DFT-r2SCAN predicts that Sc3CoAs2 (Pnma) has a nearest neighbours (Co–As) of 2.37 Å and a nearest neighbours (Sc–Co) of 2.55 Å.
DFT-r2SCAN gives Nb$_{10}$Si$_3$B$_3$ (Fmm2) a nearest neighbours (B–B) of 2.03 Å, a nearest neighbours (Si–B) of 2.18 Å, a nearest neighbours (Nb–B) of 2.43 Å and a nearest neighbours (Nb–Si) of 2.53 Å.
DFT-r2SCAN predicts that Sc2HfP3 (C2/m) has a nearest neighbours (Hf–P) of 2.63 Å and a nearest neighbours (Sc–P) of 2.64 Å.
r2SCAN+rVV10 gives CsGd$_2$CuS$_4$ (Cmcm) a nearest neighbours (Cu–S) of 2.33 Å, a nearest neighbours (Gd–S) of 2.72 Å and a nearest neighbours (Cs–S) of 3.32 Å.
r2SCAN+U gives Sr$_2$Mn$_2$CmO$_7$ (I4mm) a nearest neighbours (Mn–O) of 1.89 Å, a nearest neighbours (Cm–O) of 2.30 Å and a nearest neighbours (Sr–O) of 2.42 Å.
DFT-r2SCAN predicts that AgZn$_4$In (F$\bar{4}$3m) has a nearest neighbours (Zn–Zn) of 2.58 Å, a nearest neighbours (Ag–Zn) of 3.04 Å and a nearest neighbours (Zn–In) of 3.04 Å.
r2SCAN+rVV10 gives C$_4$H$_{11}$NO$_3$S (P2$_1$/c) a nearest neighbours (H–N) of 1.03 Å, a nearest neighbours (C–H) of 1.09 Å and a nearest neighbours (O–S) of 1.46 Å.
DFT-r2SCAN predicts that FeIr$_3$ (I4/mmm) has a nearest neighbours (Fe–Ir) of 2.69 Å and a nearest neighbours (Ir–Ir) of 2.69 Å.
r2SCAN+U gives Na$_3$VSi$_4$O$_{11}$·H$_2$O (P$\bar{1}$) a nearest neighbours (H–O) of 0.97 Å, a nearest neighbours (Si–O) of 1.59 Å, a nearest neighbours (V–O) of 1.97 Å and a nearest neighbours (Na–O) of 2.25 Å.
r2SCAN+U gives LiTiMoO$_4$ (Cmcm) a nearest neighbours (Ti–O) of 1.78 Å, a nearest neighbours (Li–O) of 1.90 Å and a nearest neighbours (Mo–O) of 2.10 Å.
DFT-r2SCAN gives Ti5Nb2Rh (Fmm2) a nearest neighbours (Ti–Ti) of 2.69 Å, a nearest neighbours (Ti–Nb) of 2.71 Å and a nearest neighbours (Ti–Rh) of 2.76 Å.
r2SCAN+U gives Cu2NiO4 (C2/c) a nearest neighbours (Cu–O) of 1.81 Å and a nearest neighbours (Ni–O) of 2.08 Å.